- Ca7K2 (P-3m1, #164): PBEsol, harmonic ratio of upper to lower edge frequency of the lowest phonon band gap (PBEsol, 1 if no gap) 1, PBEsol zero-point energy 18.5 meV per atom, phonon entropy at 298 K calculated with the PBEsol functional 407.7 J/(mol K)
- β-B2HfO5: PBEsol, harmonic ratio of upper to lower edge frequency of the lowest phonon band gap (PBEsol, 1 if no gap) 1.02, PBEsol zero-point energy 109.8 meV per atom, phonon entropy at 298 K calculated with the PBEsol functional 88.8 J/(mol K)
- perovskite O3SrV: PBEsol, harmonic ratio of upper to lower edge frequency of the lowest phonon band gap (PBEsol, 1 if no gap) 1, PBEsol zero-point energy 63.0 meV per atom, phonon entropy at 298 K calculated with the PBEsol functional 98.0 J/(mol K), harmonic volumetric lattice heat capacity C_V/V at 298 K (PBEsol) 2.937 MJ/(m³·K)
- orthorhombic CaO3Ti (Pnma, #62): PBEsol, harmonic ratio of upper to lower edge frequency of the lowest phonon band gap (PBEsol, 1 if no gap) 1.32, PBEsol zero-point energy 62.9 meV per atom, phonon entropy at 298 K calculated with the PBEsol functional 96.5 J/(mol K); vs observed: standard entropy 93.63 J/(mol K) (perovskite, 298 K)